Compound  Space group  Method  Remark  Total magnetic moment per formula unit [μB]
K2ZrF6  Fm-3m  HSE06  -  0.00
Zr4Al2S  R-3m  r2SCAN  -  0.00
orthorhombic Mo3Ta3N4  #38  r2SCAN  -  0.00
rhombohedral TaURb2S6  #166  r2SCAN+rVV10  -  0.00
cubic PdMg2Sb  #225  r2SCAN  -  0.00
CuAl2-type Fe2B  -  r2SCAN  -  4.64
hexagonal RhAu  #187  PBEsol  another spin order may be lower  0.53
spinel Cr2CoO4  #227  optB88-vdW  -  0.00
orthorhombic Li2NaAsS4  #33  r2SCAN  -  0.00
Zr2NiAs  P21/m  r2SCAN  -  0.00
hexagonal MnCo4Fe  #191  PBEsol+SOC  doubtful; another spin order may be lower  3.90
rhombohedral IrFe6Ge  #166  r2SCAN  -  16.86
hexagonal Al6Ga2Fe  #189  PBEsol  -  0.33
tetragonal Ga3CuP2Se2  #115  r2SCAN  -  0.00
tetragonal RuHfPb2O6  #123  PBE  another spin order may be lower  1.98
rhombohedral PaHgK2I6  #146  r2SCAN+rVV10  -  1.0
Fe4Pt3CuNi  Cm  BEEF-vdW  another spin order may be lower  12.89
orthorhombic Mn3VO6  #65  r2SCAN  another spin order may be lower  13.14
hexagonal RhBa  #194  r2SCAN  -  0.00
rock-salt ThC  Fm-3m  r2SCAN  -  0.00
monoclinic TiBN2  #4  r2SCAN  -  0.00
Ni3Si  I4/mmm  r2SCAN  -  0.57
tetragonal AlZn2Ti2  #83  r2SCAN  -  0.00
monoclinic AgSi31  #8  r2SCAN  -  0.00
Gd2Tl  P63/mmc  HSE06  other calculations of this phase find no net moment  15.23
tetragonal AlSnFe  #107  r2SCAN  other calculations of this phase find no net moment  1.02
NaMgRhH6  P-31c  r2SCAN  -  0.00
orthorhombic OsTaGe  #46  r2SCAN  -  0.00
FeSi-type OsSi  P213  PBE  -  0.00
orthorhombic Mo3HfO8  #71  PBE  another spin order may be lower  5.98
cubic Pd3Ni  #221  r2SCAN  -  2.02
CuZnSnO4  Imma  r2SCAN+U  -  0.00